Simulation summary

BaS4TlV (space group P2_1/m)
functional: r2SCAN+rVV10
energy spacing of the two uppermost valence bands: 0.04 eV

RaTa2V2O11 (space group R-3m)
functional: r²SCAN
energy spacing of the two uppermost valence bands: 0.07 eV

MgMo3O12Zr (space group Pna2_1)
functional: r²SCAN
energy spacing of the two uppermost valence bands: 0.00 eV

C24H24N10O2Pd (space group P-1)
functional: r2SCAN+rVV10
energy spacing of the two uppermost valence bands: 0.84 eV

KNaMoO4 (space group P21/m)
functional: r²SCAN
energy spacing of the two uppermost valence bands: 0.00 eV

Li5NbO5 (space group C2/m)
functional: r²SCAN
energy spacing of the two uppermost valence bands: 0.08 eV

WSF4 (space group Pca21)
functional: r2SCAN+U+rVV10
energy spacing of the two uppermost valence bands: 0.00 eV

Ga2P2Rb2S9 (space group Pmn2_1)
functional: r2SCAN+rVV10
energy spacing of the two uppermost valence bands: 0.00 eV